Compound  Space group  Case  Method  Remark  Result  expt.
magnesium nickel oxide (MgNi2O3)  Immm  calculated at 300 K  r2SCAN+U  -  lattice thermal conductivity along the a axis 38 W/(m K); lattice thermal conductivity along [010] 35 W/(m K); κL,c 32 W/(m K)  -
MgSiF6 (magnesium hexafluorosilicate)  R-3  calculated at 600 K  r2SCAN meta-GGA  -  lattice thermal conductivity along the a axis 3.0 W/(m K); lattice thermal conductivity along [010] 3.0 W/(m K); κL,c 3.9 W/(m K)  -
CuO7P2Pd  C2/c  calculated at 300 K  r2SCAN meta-GGA  -  lattice thermal conductivity along the a axis 6.1 W/(m K); lattice thermal conductivity along [010] 4.0 W/(m K); κL,c 5.0 W/(m K)  -
magnesium nickel iridium oxide (MgNi2IrO6)  R3  calculated at 600 K  r2SCAN+U  -  phonon thermal conductivity 5.0 W/(m K); isotopically pure lattice thermal conductivity 5.0 W/(m K); κL at 100 nm grain size 3.6 W/(m K); thermal diffusivity of the lattice 1.3 mm²/s; ρc_v 3.76 MJ/(m³ K); heat-capacity-weighted anharmonic linewidth (% of frequency) 3.1  -
B6CaO18Sr6Zr  R-3  calculated at 300 K  r2SCAN meta-GGA  -  lattice thermal conductivity along the a axis 1.2 W/(m K); lattice thermal conductivity along [010] 1.2 W/(m K); κL,c 1.5 W/(m K)  -
BaCaAg2As2  P-3m1  at 300 K  r2SCAN+rVV10  -  phonon thermal conductivity 2.0 W/(m K); isotopically pure lattice thermal conductivity 2.0 W/(m K); κL at 100 nm grain size 1.5 W/(m K); thermal diffusivity of the lattice 1.2 mm²/s; ρc_v 1.65 MJ/(m³ K); heat-capacity-weighted anharmonic linewidth (% of frequency) 2.8  -
Ca2OSc2Si2  I4/mmm  calculated at 300 K  r2SCAN meta-GGA  metallic, and in good metals electrons carry most of the heat; the lattice part leaves out scattering by electrons, so may be too high  lattice thermal conductivity along the a axis 10 W/(m K); lattice thermal conductivity along [010] 10 W/(m K); κL,c 4.1 W/(m K)  -
sodium iron oxide (Na4FeO3)  Cc  calculated at 300 K  r2SCAN+U  -  lattice thermal conductivity along the a axis 1.8 W/(m K); lattice thermal conductivity along [010] 1.9 W/(m K); κL,c 1.8 W/(m K)  -
scheelite calcium tungstate  -  calculated at 300 K  r2SCAN meta-GGA  -  lattice thermal conductivity along the a axis 2.9 W/(m K); lattice thermal conductivity along [010] 2.9 W/(m K); κL,c 2.7 W/(m K)  thermal conductivity 4.6 W/(m K) (single crystal)
BaZnOS (barium zinc oxysulfide)  Cmcm  calculated at 300 K  r2SCAN meta-GGA  -  lattice thermal conductivity along the a axis 3.3 W/(m K); lattice thermal conductivity along [010] 2.5 W/(m K); κL,c 4.1 W/(m K)  -
zinc gallium aluminum selenide (ZnGaAlSe4)  I-4  calculated at 600 K  r2SCAN meta-GGA  -  lattice thermal conductivity along the a axis 3.5 W/(m K); lattice thermal conductivity along [010] 3.5 W/(m K); κL,c 5.0 W/(m K)  -
A7 antimony  -  calculated at 300 K  r2SCAN+rVV10  -  phonon thermal conductivity 6.1 W/(m K); isotopically pure lattice thermal conductivity 6.1 W/(m K); κL at 100 nm grain size 4.5 W/(m K); thermal diffusivity of the lattice 4.6 mm²/s; ρc_v 1.32 MJ/(m³ K); heat-capacity-weighted anharmonic linewidth (% of frequency) 1.1  thermal conductivity 24.3 W/(m K) (300 K)
BS3Y  P2_1/c  calculated at 600 K  r2SCAN meta-GGA  -  lattice thermal conductivity along the a axis 1.2 W/(m K); lattice thermal conductivity along [010] 1.4 W/(m K); κL,c 1.3 W/(m K)  -
α-cuprous aluminum tetrachloride  -  calculated at 300 K  r2SCAN meta-GGA  -  lattice thermal conductivity along the a axis 0.50 W/(m K); lattice thermal conductivity along [010] 0.50 W/(m K); κL,c 0.73 W/(m K)  -
copper platinum sulfide (CuPt2S4)  P2/m  calculated at 600 K  r2SCAN meta-GGA  -  lattice thermal conductivity along the a axis 5.0 W/(m K); lattice thermal conductivity along [010] 4.9 W/(m K); κL,c 3.6 W/(m K)  -
strontium hafnium zirconium oxide (Sr4HfZr3O12)  P-1  calculated at 300 K  r2SCAN meta-GGA  -  lattice thermal conductivity along the a axis 3.6 W/(m K); lattice thermal conductivity along [010] 3.7 W/(m K); κL,c 3.8 W/(m K)  -
magnesium nickel fluoride (MgNi2F6)  P-31m  calculated at 300 K  r2SCAN+U  -  phonon thermal conductivity 11 W/(m K); isotopically pure lattice thermal conductivity 11 W/(m K); κL at 100 nm grain size 8.1 W/(m K); thermal diffusivity of the lattice 3.5 mm²/s; ρc_v 3.17 MJ/(m³ K); heat-capacity-weighted anharmonic linewidth (% of frequency) 1.2  -
cesium holmium sulfide (CsHoS2)  R-3m  calculated at 300 K  r2SCAN+rVV10  -  lattice thermal conductivity along the a axis 4.7 W/(m K); lattice thermal conductivity along [010] 4.7 W/(m K); κL,c 3.0 W/(m K)  -
Sr5Ga2N4  Cmce  at 600 K  r2SCAN meta-GGA  -  lattice thermal conductivity along the a axis 1.5 W/(m K); lattice thermal conductivity along [010] 1.5 W/(m K); κL,c 0.97 W/(m K)  -
monoclinic silicon pyrophosphate  -  calculated at 300 K  r2SCAN meta-GGA  -  lattice thermal conductivity along the a axis 11 W/(m K); lattice thermal conductivity along [010] 6.8 W/(m K); κL,c 10 W/(m K)  -
barium hafnium oxide (Ba4HfO6)  R-3c  calculated at 600 K  r2SCAN meta-GGA  -  lattice thermal conductivity along the a axis 1.2 W/(m K); lattice thermal conductivity along [010] 1.2 W/(m K); κL,c 1.7 W/(m K)  -
calcium lanthanum platinum oxide (CaLa2PtO6)  P2_1/c  calculated at 600 K  r2SCAN meta-GGA  -  phonon thermal conductivity 1.8 W/(m K); isotopically pure lattice thermal conductivity 1.8 W/(m K); κL at 100 nm grain size 1.6 W/(m K); thermal diffusivity of the lattice 0.65 mm²/s; ρc_v 2.83 MJ/(m³ K); heat-capacity-weighted anharmonic linewidth (% of frequency) 5.9  -
CuPtTeO6  C2/c  at 600 K  r2SCAN meta-GGA  -  phonon thermal conductivity 4.8 W/(m K); isotopically pure lattice thermal conductivity 4.8 W/(m K); κL at 100 nm grain size 3.8 W/(m K); thermal diffusivity of the lattice 1.4 mm²/s; ρc_v 3.35 MJ/(m³ K); heat-capacity-weighted anharmonic linewidth (% of frequency) 2.1  -
columbite-type tin dioxide  -  calculated at 300 K  r2SCAN meta-GGA  -  lattice thermal conductivity along the a axis 27 W/(m K); lattice thermal conductivity along [010] 25 W/(m K); κL,c 31 W/(m K)  SnO2 (rutile, P42/mnm): thermal conductivity 55 W/(m K) (in the basal plane); SnO2 (tetragonal, P42/mnm): thermal conductivity 51.4 W/(m K) (single crystal, along c, 298 K, laser flash)
cesium sodium tin phosphide (Cs3Na2SnP3)  Cmce  calculated at 300 K  r2SCAN+rVV10  -  phonon thermal conductivity 0.90 W/(m K); isotopically pure lattice thermal conductivity 0.90 W/(m K); κL at 100 nm grain size 0.70 W/(m K); thermal diffusivity of the lattice 0.71 mm²/s; ρc_v 1.27 MJ/(m³ K); heat-capacity-weighted anharmonic linewidth (% of frequency) 2.3  -
Mg2SSe  P-4m2  calculated at 300 K  r2SCAN meta-GGA  -  phonon thermal conductivity 20 W/(m K); isotopically pure lattice thermal conductivity 22 W/(m K); κL at 100 nm grain size 10 W/(m K); thermal diffusivity of the lattice 13 mm²/s; ρc_v 1.52 MJ/(m³ K); heat-capacity-weighted anharmonic linewidth (% of frequency) 0.71  -
H2Mn3O16P4Sr2  P2_1/c  calculated at 300 K  r2SCAN+U  -  lattice thermal conductivity along the a axis 1.1 W/(m K); lattice thermal conductivity along [010] 0.90 W/(m K); κL,c 1.4 W/(m K)  -
strontium manganese oxide (Sr4Mn3O10)  Cmce  calculated at 300 K  r2SCAN+U  -  lattice thermal conductivity along the a axis 2.6 W/(m K); lattice thermal conductivity along [010] 1.4 W/(m K); κL,c 2.0 W/(m K)  -
MgSe2  Pnnm  at 300 K  r2SCAN meta-GGA  -  lattice thermal conductivity along the a axis 6.3 W/(m K); lattice thermal conductivity along [010] 5.2 W/(m K); κL,c 8.7 W/(m K)  -
magnesium nickel chromium sulfide (Mg2NiCr3S8)  R-3m  calculated at 600 K  r2SCAN meta-GGA  metallic, and in good metals electrons carry most of the heat; the lattice part leaves out scattering by electrons, so may be too high  phonon thermal conductivity 3.0 W/(m K); isotopically pure lattice thermal conductivity 3.0 W/(m K); κL at 100 nm grain size 2.3 W/(m K); thermal diffusivity of the lattice 1.4 mm²/s; ρc_v 2.17 MJ/(m³ K); heat-capacity-weighted anharmonic linewidth (% of frequency) 3.4  -
AgGaSTe  Cc  calculated at 300 K  r2SCAN+rVV10  -  phonon thermal conductivity 0.90 W/(m K); isotopically pure lattice thermal conductivity 0.90 W/(m K); κL at 100 nm grain size 0.68 W/(m K); thermal diffusivity of the lattice 0.58 mm²/s; ρc_v 1.54 MJ/(m³ K); heat-capacity-weighted anharmonic linewidth (% of frequency) 3.6  -
orthorhombic perovskite NbO3Sr  -  calculated at 600 K  r2SCAN meta-GGA  metallic, and in good metals electrons carry most of the heat; by r2SCAN, their part is 67 W/(m K) at 300 K; the lattice part leaves out scattering by electrons, so may be too high  lattice thermal conductivity along the a axis 2.6 W/(m K); lattice thermal conductivity along [010] 2.6 W/(m K); κL,c 2.6 W/(m K)  -